1. Cu2Te2O5Br2 [P-4], T = 600 K: r2SCAN meta-GGA lattice thermal conductivity (a) 0.53 W/(m K), lattice thermal conductivity (b) 0.53 W/(m K), lattice thermal conductivity (c) 0.75 W/(m K)